First-principles data

Q: What does r2SCAN+U give for NaMnF3 in Cmcm?
A: The unit cell volume is 245.4 Å³ and the number of atoms in the cell is 20.

Task: estimate the r²SCAN result for ZnInPS in R3m.
Answer: volume of the unit cell (hexagonal axes) 275.2 Å³, number of atoms in the cell 12 and volume per atom 22.93 Å³

Q: What does EAM (force field) give for L10 NiFe?
A: The unit cell volume (Z = 1) is 20.64 Å³.

Task: estimate the PBEsol result for VNi5P in P4/mmm.
Answer: cell volume V 78.29 Å³ and number of atoms in the cell 7

Task: estimate the PET-OMAD-S (machine-learned potential) result for NbWO4 in Cmmm.
Answer: volume of the unit cell 135.8 Å³, number of formula units Z 2 and volume per atom 11.32 Å³

Q: What does PBEsol give for Pb2SnTiO6 in I4mm?
A: The volume of the conventional unit cell (20 atoms) is 258.5 Å³ and the volume per atom is 12.92 Å³.

Q: What does rigid-ion Morse (force field) give for MgZnO2 in Pm?
A: The volume of the unit cell is 189.5 Å³ and the number of atoms in the cell is 16.

Task: estimate the PBEsol result for MnTeO3 in Pnma.
Answer: unit-cell volume 248.2 Å³ and number of formula units Z 4